First-principles data

a W<sub>0.75</sub>Mo<sub>0.25</sub>Te<sub>2</sub>/PtSe<sub>2</sub> van der Waals heterostructure was studied in HSE06 with r²SCAN's spin-orbit shift, where its computed E<sub>g</sub>(PtSe<sub>2</sub>) equals 1.74 eV and its computed E<sub>g</sub>(W0.75Mo0.25Te2) equals 1.22 eV.

Sr<sub>4</sub>ZrTi<sub>3</sub>O<sub>12</sub> (space group Pmmm, no. 47) was studied in r²SCAN, where its mean atoms-in-molecules (AIM) charge on Sr equals 1.63 e, its mean atoms-in-molecules (AIM) charge on Zr equals 2.63 e, its mean atoms-in-molecules (AIM) charge on Ti equals 2.34 e and its mean atoms-in-molecules (AIM) charge on O equals -1.35 e.

Within HSE06, Pd4SbP (space group Cmc21) is found to have a computed band gap with SOC of 0.00 eV.

a CoGa/AlGaN<sub>2</sub>(0001) Schottky contact was studied in r²SCAN, where its specific interfacial energy equals 1.06 J/m².

Within r²SCAN+rVV10, Mo(110) on LiGaO2(010) (β-NaFeO2 structure) (remark: the interface didn't stay intact) is found to have a separation between the metal and substrate slabs of 1.23 angstrom.

amorphous Li35Si30B27Al8 oxide was studied in r²SCAN+rVV10 (remark: a learned potential made the glass), where its harmonic c<sub>V</sub> at 100 K equals 0.339 J g⁻¹ K⁻¹, its harmonic c<sub>V</sub> at 150 K equals 0.535 J g⁻¹ K⁻¹, its harmonic c<sub>V</sub> at 200 K equals 0.699 J g⁻¹ K⁻¹, its harmonic c<sub>V</sub> at 250 K equals 0.835 J g⁻¹ K⁻¹, its harmonic c<sub>V</sub> at 300 K equals 0.947 J g⁻¹ K⁻¹ and its harmonic c<sub>V</sub> at 400 K equals 1.12 J g⁻¹ K⁻¹.

Within the RPA on two polymorphs, ZnAl2S4 (space group Fd-3m) is found to have a RPA correction to ΔE relative to the starting polymorph of 0.0 meV per atom and a ΔE<sub>RPA</sub> relative to the initial structure of 0.0 meV per atom.

Mobile holes (h⁺) in Sr<sub>2</sub>Zn<sub>2</sub>O<sub>2</sub>TeS (space group P3m1, no. 156) was studied in r²SCAN with spin–orbit coupling (remark: The undoped crystal's own electrons and holes change the coefficient by 10 μV/K or more up to 10¹⁸ per cm³ at 900 K, and the second set's often at heavier doping and lower temperature too. Those values hang on the gap, and on giving electrons and holes the same relaxation time. r2SCAN usually makes a gap too narrow. HSE06 gives these bands a gap of 1.30 eV), where its S (300 K, doping 1e+18 cm⁻³) equals 424 μV K⁻¹, its S (300 K, doping 1e+19 cm⁻³) equals 226 μV K⁻¹ and its S (300 K, doping 1e+20 cm⁻³) equals 53 μV K⁻¹.

Within r²SCAN+U+rVV10, CsCdCrCl<sub>6</sub> (space group P312, no. 149) is found to have a Cs-site V<sub>zz</sub> of -7.85 ×10²¹ V/m², an EFG asymmetry parameter η at the Cs site of 0.00, an abs(C<sub>Q</sub>) for Cs of 0.651 MHz, a highest nuclear quadrupole resonance frequency of cesium of 0.140 MHz, a Cd-site V<sub>zz</sub> of 2.46 ×10²¹ V/m² and an EFG asymmetry parameter η at the Cd site of 0.00.

VRuIrGa (space group F-43m, no. 216) was studied in r²SCAN, where its 4s orbital population per Ga atom (occupied states) equals 1.1, its mean energy of the filled gallium 4s states measured from the Fermi level equals -8.18 eV, its 4p orbital population per Ga atom (occupied states) equals 2.4 and its mean energy of the filled gallium 4p states measured from the Fermi level equals -4.71 eV.

C8H23Cl2N3V (space group Cc) was studied in r²SCAN+rVV10, where its net magnetic moment μ equals 0.0 μ_B/atom.

Within r²SCAN+rVV10, La5BiS4 (space group C2/m) is found to have an unscreened plasma energy of the conduction electrons of 3.63 eV, a lowest of the three principal unscreened plasma energies of 3.26 eV, a lowest plasmon energy of 11.69 eV, a solar absorptance of an opaque sample of 53 %, a T<sub>vis</sub> of a 10 nm film of 64 % and a hyperbolic bandwidth of 0.00 eV.

Within HSE06 with spin–orbit coupling, the Ga<sub>0.125</sub>Al<sub>0.875</sub>N/Ga<sub>0.6875</sub>Al<sub>0.3125</sub>N interface on AlN(0001) is found to have a conduction band offset E<sub>c</sub>(Ga0.6875Al0.3125N) − E<sub>c</sub>(Ga0.125Al0.875N) of -0.787 eV, a computed E<sub>g</sub>(Ga0.125Al0.875N) of 5.327 eV and a computed E<sub>g</sub>(Ga0.6875Al0.3125N) of 3.965 eV.

Ti5Te4 (space group I4/m) (no spin) was studied in r²SCAN, where its crystallographic density D<sub>x</sub> equals 6.38 g/cm^3 and its density of states at the Fermi energy equals 0.675 per eV per atom.

MnGaSbS (space group R3m) was studied in r²SCAN (remark: not the ground state), where its ΔE<sub>f</sub> equals -0.6 eV per atom.

MnRhIr<sub>4</sub> (space group C2/m, no. 12) was studied in r²SCAN, where its ΔE<sub>f</sub> equals -0.2 eV per atom.